{"formula": "Sc5CuAl4", "sg": "P4/mmm", "xc": "r²SCAN", "elastic constant (C11) [GPa]": 126, "elastic constant (C12) [GPa]": 50.6, "elastic constant (C13) [GPa]": 73.9, "elastic constant (C33) [GPa]": 91.7, "elastic constant (C44) [GPa]": 84.7, "elastic constant (C66) [GPa]": 76.3}
{"formula": "LaZn10Al2", "sg": "Fmmm", "xc": "r²SCAN", "elastic constant (C11) [GPa]": 129, "elastic constant (C12) [GPa]": 59.6, "elastic constant (C13) [GPa]": 54.5, "elastic constant (C22) [GPa]": 151, "elastic constant (C23) [GPa]": 63.5, "elastic constant (C33) [GPa]": 147}
{"formula": "Sr2Ir3PdGe4", "sg": "P-4m2", "xc": "r²SCAN", "elastic constant (C11) [GPa]": 163, "elastic constant (C12) [GPa]": 94.0, "elastic constant (C13) [GPa]": 113, "elastic constant (C33) [GPa]": 169, "elastic constant (C44) [GPa]": 48.8, "elastic constant (C66) [GPa]": 8.8}
{"formula": "Mn3Sc2", "sg": "Cmce, orthorhombic", "xc": "r²SCAN", "elastic constant (C44) [GPa]": 19.2, "elastic constant (C55) [GPa]": 56.4, "elastic constant (C66) [GPa]": 45.4}